formula & symmetry & system & functional & result \\
\hline
Ta$_{5}$Nb$_{4}$Fe & P4/mmm & (100) surface, terminated by 5 Ta over Nb$_{4}$Fe & r2SCAN & work function φ 3.76 eV \\
U3O8(OH)2 & P-1 & H migration by the vacancy mechanism, charge: 1, path: the easiest & r²SCAN on a learned potential's paths & E$_{mig}$ 1.25 eV \\
Sc$_{2}$Si$_{2}$O$_{7}$(110) [C2/m]/HfSe$_{2}$(0001) [P$\bar{3}$m1] stack & - & - & r²SCAN+rVV10 with HSE06 band edges & VBO (Sc$_{2}$Si$_{2}$O$_{7}$ relative to HfSe$_{2}$) -2.33 eV; CBO (Sc$_{2}$Si$_{2}$O$_{7}$ relative to HfSe$_{2}$) 3.06 eV \\
Cu3Ga & Fm-3m & - & r2SCAN & ΔE$_{f}$ -0.09 eV atom⁻¹ \\